First-principles data

Task: estimate the DFT (r2SCAN) result for W2IrScY2O12 (P2_1).
Answer: magnetic moment 0.00 μB/formula unit

Task: estimate the DFT (PBEsol) result for TaFePt2 (I4/mmm).
Answer: net moment m per formula unit 2.20 μB

Q: What does DFT (r2SCAN) give for Mn5YSi3 (Cmcm)?
A: The total spin moment is 0.00 μB per formula unit.

Task: estimate the DFT (r2SCAN) result for AlTi3C4 (Pm-3m).
Answer: net magnetic moment 0.00 μB/formula unit

Q: What does r2SCAN+rVV10 give for TaBiAg2O6 (R-3)?
A: The magnetic moment per formula unit is 0.00 μB.

Task: estimate the r2SCAN+rVV10 result for MgBi2 (Cmcm).
Answer: net magnetisation 0.00 μB per formula unit

Task: estimate the DFT (r2SCAN) result for Pt6Ni5Mo (Cmmm).
Answer: magnetic moment 4.15 μB/formula unit

Q: What does r2SCAN+rVV10 give for GaZnSe2 (I-42m)?
A: The net magnetic moment is 0.00 μB/formula unit.

Task: estimate the r2SCAN+rVV10 result for Hf5Ti8Se12S14 (P-3m1) (remark: the magnetic order is undecided).
Answer: magnetic moment 0.19 μB/formula unit

Q: What does DFT (r2SCAN) give for lutetium monotelluride (P-6m2)?
A: The magnetic moment is 0.8 μB per formula unit.

Q: What does r2SCAN-L give for VCa3O4 (Cmmm) (remark: not the ground state)?
A: The total magnetic moment per formula unit is 3.00 μB.

Task: estimate the DFT (r2SCAN) result for Cs2GeSe3 (C2/m).
Answer: net magnetisation 0.00 μB per formula unit

Task: estimate the r2SCAN+rVV10 result for Al5As3S3 (Pc).
Answer: net moment per formula unit 0.00 μB

Task: estimate the DFT (r2SCAN) result for Ga3In5N8 (P-4).
Answer: magnetic moment 0.00 μB/formula unit

Task: estimate the hybrid DFT (HSE06) result for GaInZnGeAs4 (Pc).
Answer: total spin moment per formula unit 0.00 μB

Q: What does DFT (r2SCAN) give for Cu3Y2Si (P2_1/m)?
A: The magnetic moment per formula unit is 0.00 μB.

Q: What does r2SCAN+rVV10 give for Cs2PdTe2 (Immm)?
A: The net magnetic moment is 0.00 μB per formula unit.

Task: estimate the DFT (r2SCAN) result for AgHS (P2_13).
Answer: total magnetic moment per formula unit 0.00 μB

Task: estimate the r2SCAN-L result for PdNi6 (R-3m) (remark: another spin order may be lower).
Answer: magnetic moment 4.34 μB per formula unit

Task: estimate the DFT (r2SCAN) result for Ti6Cr7 (R-3m).
Answer: total magnetic moment 0.30 μB/formula unit

Task: estimate the DFT (r2SCAN) result for Sn6Mn6Tm (P6/mmm) (remark: 4f moments left out).
Answer: total spin moment 0.00 μB/formula unit

Q: What does r2SCAN+rVV10 give for TiHgI3 (P-6c2)?
A: The magnetic moment is 0.00 μB per formula unit.

Task: estimate the r2SCANh result for NbSbO4 (Pc).
Answer: magnetic moment 0.00 μB/formula unit

Task: estimate the DFT (r2SCAN) result for RhNiMn6 (P4/mmm).
Answer: net moment per formula unit 7.02 μB

Q: What does DFT (r2SCAN) give for Mn2GdB6 (Immm)?
A: The magnetic moment per formula unit is 0.00 μB.

Q: What does r2SCAN+U give for NaBiTi2O6 (Pmc21)?
A: The magnetic moment is 0.00 μB per formula unit.

Task: estimate the PBE+U result for Ni3V2O8 (Cmce).
Answer: magnetic moment 2.00 μB/formula unit

Task: estimate the DFT (r2SCAN) result for CuLiP2N4 (I-4).
Answer: magnetic moment per formula unit 0.00 μB

Task: estimate the r2SCAN+rVV10 result for germanium disulfide (Pbam).
Answer: total magnetic moment 0.00 μB/formula unit

Task: estimate the r2SCAN+U result for CrGaO3 (R32).
Answer: total spin moment 0.00 μB/formula unit

Task: estimate the r2SCAN+rVV10 result for C6H5O4N3 (P-1).
Answer: total magnetic moment 0.00 μB per formula unit

Q: What does r2SCAN+rVV10 give for LaLiTe2 (P3m1)?
A: The magnetic moment is 0.00 μB/formula unit.